formula & symmetry & method & result \\
\hline
ordered TiTe0.5Se2.5 & Pm, No. 6 & rVV10 & unit-cell volume 189.6 Å³; number of atoms in the cell 8; volume per atom 23.69 Å³ \\
Zr2GeC & R3m, No. 160 & MACE-MPA-0 (machine-learned potential) & volume of the unit cell (hexagonal axes) 198.4 Å³; number of formula units Z 3; volume per atom 16.53 Å³ \\
Ba3SrO4 & Pm-3m & r2SCAN & unit cell volume (8 atoms) 163.0 Å³ \\
Ti4FeNi & P4/mmm & PBEsol & cell volume V (6 atoms) 83.16 Å³ \\
Ga2SiGeTe2 & Cm, No. 8 & SCAN+rVV10 & unit cell volume 324.8 Å³; number of atoms in the cell 12 \\
ordered W0.5Mo0.5N & P3m1, No. 156 & PET-OMat-S (machine-learned potential) & unit cell volume 47.45 Å³; number of atoms in the cell 4 \\
CaCu5-type LaNi5 & P6/mmm, No. 191 & PBEsol & volume of the unit cell (Z = 1) 82.02 Å³; volume per atom 13.67 Å³ \\
BaSr2CoSi2O8 & P-3m1 & MACE-MPA-0 (machine-learned potential) & cell volume V (14 atoms) 191.4 Å³; volume per atom 13.67 Å³ \\